Calculated properties

Crystal & Symmetry & Functional & Remark & Result \\
\hline
LaCr2AlO6 & R3 & HSE06 & not the ground state & net moment per formula unit 6.0 μB \\
ZnB2C8N8 & P-3m1 & r2SCAN+rVV10 & - & total magnetic moment 0.00 μB/formula unit \\
rhombohedral Sb4SeS2 & R-3m & optB88-vdW & - & net moment 0.00 μB/formula unit \\
LiBiO3 & R-3 & r2SCAN+rVV10 & - & net magnetic moment 0.00 μB per formula unit \\
tetragonal Co2PdFe2Mn & P4mm & r2SCAN-L & another spin order may be lower & magnetic moment per formula unit 13.44 μB \\
trigonal Ti4Sb2S11 & P3 & r2SCAN+rVV10 & - & net magnetic moment 0.00 μB per formula unit \\
full-Heusler AlCo2Cr & - & optB88-vdW & - & magnetic moment 3.00 μB per formula unit \\
rhombohedral cadmium hydroxide chloride (Cd(OH)Cl) & R-3m & r2SCAN+rVV10 & - & total magnetization 0.00 μB per formula unit \\